PBE against the same mixture gives Li2BaCl4 [No. 121] (compare: mixture) an E(compound) − E(competing-phase mixture) in DFT-PBE of 126 meV atom⁻¹.
PBE against the same mixture predicts that RbZrCl5 [No. 12] (compare: mixture) has an E(compound) − E(competing-phase mixture) in DFT-PBE of 47 meV atom⁻¹.
PBE against the same mixture predicts that Li2NiF4 [No. 139] (compare: mixture) has an E(compound) − E(competing-phase mixture) in DFT-PBE of 23 meV atom⁻¹.
PBE against the same mixture gives Li2Cu2Co5O10 [No. 164] (compare: mixture) an E(compound) − E(competing-phase mixture) in DFT-PBE of 23 meV atom⁻¹.
PBE against the same mixture gives Li6Ba2Au [No. 99] (compare: mixture) an E(compound) − E(competing-phase mixture) in DFT-PBE of 33 meV atom⁻¹.
PBE against the same mixture gives La3Au3Sb4 [No. 220] (compare: mixture) an E(compound) − E(competing-phase mixture) in DFT-PBE of -61 meV atom⁻¹.
PBE against the same mixture gives Rb2CaH4 [No. 139] (compare: mixture) an E(compound) − E(competing-phase mixture) in DFT-PBE of 9 meV atom⁻¹.
PBE against the same mixture gives Mo2BC [Cmcm] (compare: mixture) an E(compound) − E(competing-phase mixture) in DFT-PBE of 50 meV atom⁻¹.
PBE against the same mixture predicts that LuY2BeB5 [No. 38] (compare: mixture) has an E(compound) − E(competing-phase mixture) in DFT-PBE of 63 meV atom⁻¹.